Calculated properties

r2SCAN+rVV10 predicts that Au(001) on top of M′-fergusonite-type YTaO₄(010) (remark: this method failed a lab check: a work of adhesion's change between two substrates) has an interfacial work of separation of 0.57 J/m², a work of adhesion Wad (at most 2γ_metal) of 0.57 J/m² and a contact angle of 126 °.

r2SCAN+rVV10 predicts that monoclinic C₇H₄O₂SZn [C2/c] has an in-plane electron effective mass of 3.7 m₀, an electron DOS mass mde of 2.5 m₀, a NC (300 K) of 1e+20 per cm³, a gap to the next-higher conduction band of 0.13 eV, a mh* of 4.0 m₀ and an in-plane effective mass of holes of 2.7 m₀.

r2SCAN meta-GGA gives rhombohedral gadolinium bismuth rhodium oxide Gd₃BiRh₄O₁₄ [R-3m] a Vzz at the Gd nucleus of -22.9 ×10²¹ V/m², a η of the EFG at Gd of 0.12, an abs(CQ) for Gd of 703 MHz, a highest Gd NQR frequency of 353 MHz, a Vzz at the Bi nucleus of -8.34 ×10²¹ V/m² and a η of the EFG at Bi of 0.00.

r2SCAN meta-GGA gives tetragonal Zn₂GeTe₄ [I-42m] (-1.5% axial strain in the [100] direction) a wavenumber of the lowest-lying optical phonon at the Brillouin zone centre (negative if imaginary) of 56.27 cm-1.

r2SCAN meta-GGA predicts that hexagonal Np(BF₄)₃ [P6₃/m] has a Np spin moment magnitude (with SOC) of 3.44 Bohr magnetons.

r2SCAN meta-GGA predicts that monoclinic sodium lithium neptunium sulfide Na₃LiNp₂S₆ [C2/m] has a splitting between the top valence band and the next same-spin band of 0.00 eV.

r2SCAN meta-GGA predicts that Mg5PdAu6 [Immm] has an ε2^inter(3 eV) of 5.6 and an ε2^inter(5 eV) of 3.3.

r2SCAN+rVV10 gives C15H14Cl2FNO3 [P-1] a closest H–N contact distance of 1.02 angstrom, a closest C–H contact distance of 1.08 angstrom, a closest C–O contact distance of 1.22 angstrom, a closest C–F contact distance of 1.34 angstrom, a shortest C–C distance of 1.38 angstrom and a closest C–Cl contact distance of 1.73 angstrom.

r2SCAN meta-GGA predicts that rhombohedral platinum telluride Pt₂Te₃ [R-3m] has a plasma frequency along the a axis of 3.7 eV and a c-axis plasma frequency of 2.0 eV.

r2SCAN+rVV10 gives a CoO(100)/Cu₂CdGeTe₄(001) stack an interfacial work of separation of 0.77 J/m², a shortest interatomic distance across the interface of 2.00 angstrom and a dipole-induced potential shift at the interface of -0.52 eV.

HSE06 hybrid DFT gives triclinic CuHgH₂F₈ [P-1] a theoretical electronic band gap of 0.00 eV.

r2SCAN+rVV10 gives a hexagonal La(0001)/InBr(010) stack a shortest interatomic distance across the interface of 3.01 angstrom and a dipole-induced potential shift at the interface of -0.401 eV.